Calculated properties

r2SCAN+rVV10 gives ZrBr₄ (zirconium tetrabromide) (C2/c) a calculated direct band gap of 3.00 eV.